Calculations on Cu3Ag2Au3 (Immm, orthorhombic) with r2SCAN yield a copper 3d density of states at the Fermi energy per eV per copper atom of 0.11, a silver 4d density of states at the Fermi energy per eV per silver atom of 0.041 and a gold 5d density of states at the Fermi energy per eV per gold atom of 0.068.
With r2SCAN+rVV10, we obtain for Pb2AsAt (R-3m) a lead 6s density of states at the Fermi energy per eV per lead atom of 0.007, a lead 6p density of states at the Fermi energy per eV per lead atom of 0.038, an arsenic 4s density of states at the Fermi energy per eV per arsenic atom of 0.013, an arsenic 4p density of states at the Fermi energy per eV per arsenic atom of 0.063 and an astatine 6p density of states at the Fermi energy per eV per astatine atom of 0.005.